Simulation summary

According to r2SCAN+rVV10, KMn2SbSe (space group C2/m) has a total spin moment of 0.00 μB per formula unit. According to r²SCAN, intermetallic ZrTiCo₂ (space group Fm-3m) has a magnetic moment of 1.85 μB/formula unit. At the vdW-DF2 level, intermetallic CoAu₅ (space group Cmmm) (remark: not the ground state) shows a magnetic moment of 1.86 μB per formula unit. At the r2SCAN+U level, RbBaNpO4 (space group I4mm) shows a net moment of 0.00 μB per formula unit. According to vdW-DF, CoCu3 (space group Cmme) (remark: another spin order may be lower) has a total magnetic moment per formula unit of 1.70 μB. According to r2SCAN+rVV10, Sn₃Ge₄Si (space group R3m) has a net magnetic moment of 0.00 μB per formula unit. At the PBEsol+SOC level, intermetallic Cr₂FeGa (space group F-43m) (remark: doubtful; another spin order may be lower) shows a net moment per formula unit of 0.97 μB. According to HSEsol, rubidium beryllium gold sulfide (RbBeAuS₂) (space group Fmmm) has a total magnetic moment of 0.00 μB/formula unit. At the r²SCAN level, FeMoN2 (space group P63/mmc) shows a net magnetic moment of 0.00 μB/formula unit. According to r²SCAN, BaYCuSe3 (space group Cmcm) has a total magnetic moment of 0.00 μB/formula unit. At the r²SCAN level, MgSnO3 (space group Pbca) shows a net magnetic moment of 0.00 μB per formula unit. At the r2SCAN+rVV10 level, titanium niobium arsenide (Ti₃NbAs₅) (space group Cm) (remark: the magnetic order is undecided) shows a total spin moment of 0.11 μB per formula unit. According to r2SCAN+rVV10, intermetallic Rh₂Pd₃Bi₄ (space group P6₃/mmc) has a magnetic moment per formula unit of 0.00 μB. According to RPBE, Mn3Ru3In2C2 (space group P-4m2) (remark: another spin order may be lower) has a net moment per formula unit of 5.97 μB. At the PBEsol level, HgLi₂SCl₂ (space group Cmc2₁) shows a net magnetic moment per formula unit of 0.00 μB. According to LDA (VWN), L12 Ni₃Mn has a magnetic moment of 4.38 μB/formula unit. At the PBE level, ZnHfB₂O₆ (space group R3) shows a magnetic moment per formula unit of 0.00 μB. At the r²SCAN level, iron cobalt platinum nitride (Fe₂CoPtN) (space group P4/mmm) shows a magnetic moment of 7.73 μB per formula unit. According to r²SCAN, BaC2 (space group Cmcm) has a total magnetic moment of 0.00 μB per formula unit. At the r²SCAN level, LiAlO2 (space group P3121) shows a total spin moment per formula unit of 0.00 μB. At the r2SCAN+U level, strontium europium manganese oxide (SrEuMnO₄) (space group I4mm) shows a magnetic moment per formula unit of 3.00 μB. At the r2SCAN+rVV10 level, NiCoMoS4 (space group Pmm2) shows a total magnetic moment per formula unit of 0.94 μB. At the r²SCAN level, intermetallic NbVCrMn (space group F-43m) shows a magnetic moment of 0.71 μB/formula unit. At the r²SCAN level, LiCdGa (space group Cmcm) shows a net magnetic moment per formula unit of 0.00 μB.